According to DD-RSH-CAM, the point defect N$_{S}$ in tetragonal ZnHgMg$_2$S$_4$ (I-42m, No. 121) has a (+2/+3) triple donor level above the valence band of 0.11 eV, a (+2/+3) triple donor level below the conduction band of 3.41 eV, a (+1/+2) double donor level above the valence band of 0.91 eV, a (+1/+2) double donor level below the conduction band of 2.61 eV, a (−1/+1) transition level above the valence band of 1.53 eV and a (−1/+1) transition level below the conduction band of 1.99 eV.
According to r2SCAN meta-GGA, ScCoGa3 (Pm-3m) has an avg. Bader charge (Sc) of 1.46 e, an avg. Bader charge (Co) of -0.53 e and an avg. Bader charge (Ga) of -0.31 e.
At the r2SCAN meta-GGA level, tetragonal ZnIrMnTa (I-4m2, No. 119) shows a formation energy from the elements of -0.35 eV atom⁻¹.
According to r2SCAN meta-GGA, orthorhombic CuIr$_2$Sr$_2$ (Immm, No. 71) has an average Bader volume per Sr atom of 18.9 Å³, an average Bader volume per Ir atom of 27.5 Å³ and an average Bader volume per Cu atom of 18.8 Å³.